DFT results

Q: What does r2SCAN give for VNi5Zn4 in P4/mmm?
A: The net magnetic moment μ is 0.0 μB/atom.

Q: What does rSCAN give for Mg3Pt2Cd2 in R-3m?
A: The calculated band-gap energy is 0.0 eV.

Task: estimate the r2SCAN+rVV10 result for SrPd2Bi2 in P21/m.
Answer: unscreened free-carrier plasma energy ħω_p 3.98 eV, lowest principal unscreened plasma frequency 2.83 eV, lowest plasmon frequency 10.91 eV, LSPR quality factor −ε′/ε″ (λ = 633 nm) 0.57, solar absorptance α_s (opaque) 41 % and visible transmittance T_vis at a film thickness of 10 nm 49 %

Q: What does r2SCAN+rVV10 give for Eu2H2IBr in P4mm?
A: The electron effective mass is 0.61 mₑ.

Task: estimate the r2SCAN+U+rVV10 shifted to the HSE06 gap result for Fr3Fe2Br8 in Cm.
Answer: long-wavelength refractive index 1.80, high-frequency dielectric constant 3.25, refractive index at a wavelength of 589 nm 1.86, zero-frequency electronic birefringence Δn(0) 0.027, birefringence at a wavelength of 589 nm 0.020 and threshold energy for direct absorption of 1 per micrometer 1.28 eV

Task: estimate the LDA result for Fe2Co3PtNi2 in Cmmm.
Answer: softest optical mode frequency at q = 0 (negative if unstable) 128.0 cm^-1

Task: estimate the r2SCAN+U result for delafossite silver ferrite in R-3m (T/K = 300).
Answer: lattice thermal conductivity κ_L 21 W/(m K), phonon thermal conductivity of the isotopically pure crystal 21 W/(m K), polycrystalline lattice thermal conductivity (100 nm grain size) 13 W/(m K), phonon thermal diffusivity 7.6 mm²/s, isochoric volumetric heat capacity 2.70 MJ/(m³ K) and heat-capacity-weighted anharmonic phonon linewidth as a percentage of frequency 1.7

Task: estimate the r2SCAN result for SrWON2 in Pca21 (T/K = 300).
Answer: wavenumber below which modes carry 50% of the heat in a polycrystal with 100 nm grains 91 cm^-1 and wavenumber below which modes carry 90% of the heat in a polycrystal with 100 nm grains 375 cm^-1

Q: What does r2SCAN+U give for RbLiUBr5 in C2/c?
A: The electron effective mass at 9° from the c axis is 2.0 mₑ, the m_e* (9° from a*) is 6.3 mₑ and the m_e* along b is 22 mₑ.

Q: What does r2SCAN+rVV10 give for CsTlPuTe3 in P21/m?
A: The formation energy per atom is -1.0 eV/atom.

Q: What does r2SCAN+rVV10 give for NaSr2AcS4 in P2/m?
A: The VB1–VB2 splitting is 0.00 eV.

Q: What does r2SCAN+rVV10 give for CaAg2(CO3)2 in P-3?
A: The dE_g/dP is 57.3 meV/GPa, the calculated derivative of the band gap with respect to ln V is -2.56 eV, the calculated direct-gap volume deformation potential a_V is -2.94 eV and the bulk modulus −V(∂P/∂V) is 44.7 GPa.

Q: What does r2SCAN give for Nb6Mo5Mn in Immm?
A: The lattice parameter along the a axis is 4.521 Å, the lattice parameter b is 6.396 Å, the c lattice constant is 13.54 Å, the volumetric mass density is 9.266 g/cm^3, the mean nearest-neighbour distance is 2.742 Å and the shortest interatomic distance d_min is 2.734 Å.

Task: estimate the r2SCAN+rVV10 result for Pb23FeSn8Te32 in Cm.
Answer: maximum local magnetic moment 3.45 Bohr magnetons, saturation magnetisation μ_0M_s 0.00 T and energy change from FM to the most stable non-FM ordering -5 meV per magnetic atom

Q: What does r2SCAN+rVV10 give for C16H8O10Sc2 in I4122 (remark: has imaginary modes)?
A: The largest imaginary phonon frequency is -69 cm^-1 and the upper limit of the phonon spectrum is 3850 cm^-1.

Task: estimate the HSE06 result for Ag3As11 in Cm (+2% (001) biaxial strain).
Answer: softest optical mode frequency at q = 0 (negative if unstable) 36.54 cm^-1

Task: estimate the r2SCAN result for Ag5Au5Al2 in C2/m.
Answer: real part of the dielectric constant at a wavelength of 633 nm -16 and imaginary dielectric function ε_2(633 nm) 9.1

Task: estimate the r2SCAN result for orthorhombic yttrium molybdate in Pbcn.
Answer: energy above hull (E_hull) 8 meV atom⁻¹, cohesive energy (E_coh) 6.20 eV/atom and volumetric mass density 3.08 g/cm^3
In the lab, Y2Mo3O12 (tetragonal, P-421m) shows a density of 4.79 g/cm³.

Task: estimate the r2SCAN result for Ca2Ag3InSn4 in P-4m2.
Answer: unscreened free-carrier plasma energy ħω_p 4.51 eV, lowest principal unscreened plasma frequency 1.57 eV, lowest plasmon frequency 11.89 eV, solar absorptance α_s (opaque) 42 %, visible transmittance T_vis at a film thickness of 10 nm 20 % and spectral width of the hyperbolic regime 0.55 eV

Task: estimate the r2SCAN+U result for strontium iron tungstate in P21/c.
Answer: n(Fe 3d) per atom summed over filled states 6.1, iron 3d band centre (filled states only, valence band top at zero) -3.60 eV, n(W 5d) per atom summed over filled states 3.0, tungsten 5d band centre (filled states only, valence band top at zero) -6.04 eV, n(O 2p) per atom summed over filled states 5.1 and oxygen 2p band centre (filled states only, valence band top at zero) -4.08 eV

Task: estimate the r2SCAN result for PtAgAu6 in P4/mmm (remark: metallic, and in good metals electrons carry most of the heat).
Answer: B/G 5.85, P-wave velocity V_P 3.30 km s⁻¹, transverse acoustic velocity 1.23 km s⁻¹, Debye-averaged speed of sound 1.40 km s⁻¹, Debye temperature T_D 161 K and amorphous limit of the lattice thermal conductivity 0.48 W/(m K)

Task: estimate the HSE06 result for F_O in Bi2P4O13 in C2/c (8f lattice site located at 0.11, 0.49, 0.39) (remark: further charges may be stable).
Answer: transition level (-1/+1) above E_v 4.23 eV and transition level (-1/+1) below E_c 2.11 eV

Q: What does HSE06 give for a random alloy of Fe0.5Al0.5BO3 in R-3c?
A: The calculated band-gap energy is 3.8 eV.

Q: What does r2SCAN+rVV10 give for C18H17N3S2 in P21?
A: The electron effective mass m_n* (density of states) is 6.9 mₑ, the N_C (300 K) is 4.5e+20 cm^-3, the spacing of the two lowest CBs is 0.00 eV, the hole effective mass is 11 mₑ, the m*_DOS,h is 7.1 mₑ and the N_V (300 K) is 4.7e+20 cm^-3.

Q: What does RPBE give for a (001)-oriented surface of umangite (Cu3Se2) (slab: large)?
A: The RPBE adsorption energy of H is 0.43 eV, the RPBE adsorption energy of CO is -0.57 eV and the RPBE adsorption energy of H relative to that of CO is 1.00 eV.

Task: estimate the r2SCAN result for Y2Zr4Al3C3 in C2/c.
Answer: V_zz at the Y nucleus 4.71 ×10²¹ V/m² and asymmetry parameter of the electric field gradient at Y 0.11

Q: What does r2SCAN give for Mg2Au4Ga in C2/m?
A: The average atomic basin volume of magnesium from Bader analysis is 5.9 Å³, the average atomic basin volume of gold from Bader analysis is 26.5 Å³ and the average atomic basin volume of gallium from Bader analysis is 12.9 Å³.

Task: estimate the r2SCAN result for YRuPtGe2 in I-4m2 (remark: metallic, and in good metals electrons carry most of the heat).
Answer: B/G 1.98, P-wave velocity V_P 5.03 km s⁻¹, transverse acoustic velocity 2.77 km s⁻¹, Debye-averaged speed of sound 3.08 km s⁻¹, Debye temperature T_D 352 K and amorphous limit of the lattice thermal conductivity 0.87 W/(m K)

Task: estimate the r2SCAN result for RuIrPdPt in P4mm.
Answer: n(Ru 4d) per atom summed over filled states 7.1, centroid of the occupied Ru 4d PDOS (E_F = 0) -3.42 eV, n(Ir 5d) per atom summed over filled states 7.8, centroid of the occupied Ir 5d PDOS (E_F = 0) -3.74 eV, n(Pd 4d) per atom summed over filled states 9.2 and centroid of the occupied Pd 4d PDOS (E_F = 0) -3.05 eV

Q: What does r2SCAN give for ScNiRuSi2 in I-4m2?
A: The ε_2 at 0.5 eV excluding the intraband (Drude) term is 45, the ε_2 at 0.75 eV excluding the intraband (Drude) term is 37, the ε_2 at 1 eV excluding the intraband (Drude) term is 34, the ε_2 at 1.25 eV excluding the intraband (Drude) term is 28, the ε_2 at 1.5 eV excluding the intraband (Drude) term is 23 and the ε_2 at 2 eV excluding the intraband (Drude) term is 17.

Q: What does r2SCAN+rVV10 give for C9H15N9OZn in Cc?
A: The hole effective mass m_h* at 16° to the [101] axis is 22 mₑ and the hole effective mass m_h* at 8° to the [10−1] axis is 36 mₑ.

Task: estimate the r2SCAN result for shandite-type Pd3Tl2S2.
Answer: SC gap 0.042 meV, London penetration depth λ_L 82 nm, coherence length 1300 nm, phonon-enhanced Sommerfeld coefficient 11 mJ/(K² mol of formula units), spin-summed density of states at the Fermi energy 0.46 per eV per atom and free-carrier plasma frequency 2.9 eV